Q: What does r2SCAN give for LaMgPd (space group P-62m)?
A: The temperature coefficient of resistance (TCR) at 300 K is 0.35 % per K, the specific electrical resistance at 77 K is 13 micro-ohm cm, the 300 K resistivity of a 8 nm line along the most conductive of the three axes is 57 micro-ohm cm, the electronic mean free path λ at T = 300 K weighted by contribution to the current is 3.5 nm, the Drude lifetime τD at T = 300 K is 8.0 fs and the electronic contribution to the thermal conductivity at 300 K (Wiedemann–Franz law) is 11 W/(m K).

Q: What does r2SCAN give for As2KRh2 (space group I4/mmm, No. 139)?
A: The temperature coefficient of resistance (TCR) at 300 K is 0.36 % per K, the specific electrical resistance at 77 K is 3.9 micro-ohm cm, the 300 K resistivity of a 8 nm line along the most conductive of the three axes is 33 micro-ohm cm, the electronic mean free path λ at T = 300 K weighted by contribution to the current is 11 nm, the Drude lifetime τD at T = 300 K is 18 fs and the electronic contribution to the thermal conductivity at 300 K (Wiedemann–Franz law) is 31 W/(m K).